Calculated properties

| compound | space group | theory | states at the Fermi level [per eV per atom] |
|---|---|---|---|
| Ag8Zn2In | C2/m | r²SCAN | 0.25 |
| Ga2VTi3 | P-3m1 | r²SCAN | 0.74 |
| Ir2Ni4Sr3As6 | Immm | r²SCAN | 0.50 |
| Ga6RhTi5 | Immm | r²SCAN | 0.67 |
| Pd5La2Ge2 | P4/mmm | r²SCAN | 0.46 |
| Mg5Rh4Ag | P4/mmm | r²SCAN | 0.38 |
| ZnCu2La6 | Immm | r²SCAN | 1.14 |
| Y3Ag2In4 | C2/m | r²SCAN | 0.50 |
| Pd2CaO4 | I41/a | r²SCAN | 0.52 |
| BaRhO2 | Cmcm | r²SCAN | 0.22 |
| AuPd4Ti3 | Pmma | r²SCAN | 0.63 |
| InCo3Ge2 | P6/mmm | r²SCAN | 0.33 |
| Rh2Bi5O12 | C2/m | r²SCAN | 0.26 |
| Mn2RuRh | P4/mmm | r²SCAN | 0.59 |
| Ni4La3 | Cmcm | r²SCAN | 0.70 |
| HfCo4B4 | P42/n | r²SCAN | 0.21 |
| PtSrGeSi2 | I4mm | r²SCAN | 0.29 |
| Sn3Ag2La2 | Cmcm | r²SCAN | 0.26 |
| Ba2Pt6GaAs | R-3m | r²SCAN | 0.42 |
| In2Ni9La | P4/mbm | r²SCAN | 0.78 |
| Mn3O2F4 | C2 | r2SCAN+U | 0.16 |
| PtCu4Au3 | I4/mmm | r²SCAN | 0.26 |
| Ti3Ta3Pt2 | R32 | r²SCAN | 0.50 |
| Sn2Hf5 | Cmcm | r²SCAN | 0.55 |